Computed values

With r²SCAN+rVV10, we obtain for Cs3CeAc3S8 (R-3m) a ΔH<sub>f</sub> of -2.14 eV/atom. Calculations on orthorhombic CuTiSbS<sub>4</sub> (Pnma, No. 62) with r²SCAN+rVV10 yield a ΔH<sub>f</sub> of -0.80 eV/atom. In the lab, Na2Al2Si3O10·2H2O (Fdd2) shows a formation enthalpy of -5718.6 kJ/mol for Na2Al2Si3O10(H2O)2 (natrolite, 298.15 K). Calculations on natrolite (Na<sub>2</sub>Al<sub>2</sub>Si<sub>3</sub>O<sub>10</sub>·2H<sub>2</sub>O) with DFT (r2SCAN) yield a ΔH<sub>f</sub> of -2.50 eV/atom. Calculations on InSb3S6 (Cmc21) with r²SCAN+rVV10 yield a ΔH<sub>f</sub> of -0.33 eV/atom. Calculations on tetragonal Sr<sub>3</sub>Sc<sub>2</sub>O<sub>5</sub>Cl<sub>2</sub> (I4/mmm, No. 139) with DFT (r2SCAN) yield a ΔH<sub>f</sub> of -3.37 eV/atom. Calculations on tetragonal Sr<sub>3</sub>Sc<sub>2</sub>O<sub>5</sub>Br<sub>2</sub> (I4/mmm, No. 139) with r²SCAN+rVV10 yield a ΔH<sub>f</sub> of -3.31 eV/atom. Calculations on K2Li4UO6 (P-3m1) with r²SCAN+D3(BJ)-ATM yield a ΔH<sub>f</sub> of -2.34 eV/atom. With DFT (r2SCAN), we obtain for cubic WPd<sub>12</sub> (Im-3, No. 204) a ΔH<sub>f</sub> of -0.01 eV/atom. Calculations on cubic K<sub>2</sub>HgTe (Fm-3m, No. 225) with DFT (r2SCAN) yield a ΔH<sub>f</sub> of -0.92 eV/atom. With DFT (r2SCAN), we obtain for monoclinic Na<sub>2</sub>PmHoS<sub>4</sub> (P2/m, No. 10) a ΔH<sub>f</sub> of -2.12 eV/atom. Calculations on monoclinic MgZn<sub>2</sub>PBr<sub>3</sub> (Pm, No. 6) with DFT-PBEsol yield a ΔH<sub>f</sub> of -0.89 eV/atom. With DFT (r2SCAN), we obtain for the random-alloy phase of Mg<sub>0.367</sub>Zn<sub>0.633</sub>SiAs<sub>2</sub> (I-42d, No. 122) a ΔH<sub>f</sub> of -0.32 eV/atom. Calculations on BaTe3 (Pmma) with r²SCAN+rVV10 yield a ΔH<sub>f</sub> of -1.02 eV/atom. Calculations on trigonal Pt<sub>2</sub>PdFe<sub>3</sub> (P3m1, No. 156) with hybrid DFT (HSE06) yield a ΔH<sub>f</sub> of -0.26 eV/atom. Experimentally, SmAlO3 (Pnma) has a formation enthalpy of -1790 kJ/mol (perovskite, 298 K). Calculations on orthorhombic SmAlO<sub>3</sub> with DFT-PBE yield a ΔH<sub>f</sub> of -3.25 eV/atom. Calculations on orthorhombic CrVW<sub>2</sub>O<sub>8</sub> (Cmmm, No. 65) with r²SCAN+U yield a ΔH<sub>f</sub> of -2.30 eV/atom. With r²SCAN+rVV10, we obtain for PbC10N2H8Br2 (C2/m) a ΔH<sub>f</sub> of -0.12 eV/atom. With DFT-PBEsol, we obtain for tetragonal Fe<sub>7</sub>Pt<sub>2</sub>Ni<sub>5</sub> (P4/mmm, No. 123) a ΔH<sub>f</sub> of -0.06 eV/atom. In the lab, MnB2 (P6/mmm) shows a formation enthalpy of -94.14 kJ/mol (298 K). With PBE+D3, we obtain for AlB2-type MnB<sub>2</sub> a ΔH<sub>f</sub> of -0.36 eV/atom. Calculations on orthorhombic V<sub>3</sub>AlN (Cmcm, No. 63) with DFT (r2SCAN) yield a ΔH<sub>f</sub> of -0.73 eV/atom. Calculations on tetragonal Ag<sub>2</sub>MgSnSe<sub>4</sub> (I-4, No. 82) with DFT (r2SCAN) yield a ΔH<sub>f</sub> of -0.59 eV/atom. With r²SCAN+rVV10, we obtain for BeCN2 (I-4m2) a ΔH<sub>f</sub> of -0.59 eV/atom. With DFT-PBEsol, we obtain for cubic Zn<sub>3</sub>CdSe<sub>4</sub> (P-43m, No. 215) a ΔH<sub>f</sub> of -0.63 eV/atom. With r²SCAN+rVV10, we obtain for trigonal K<sub>4</sub>Cr<sub>4</sub>Te<sub>7</sub>Se (P3m1, No. 156) a ΔH<sub>f</sub> of -0.84 eV/atom.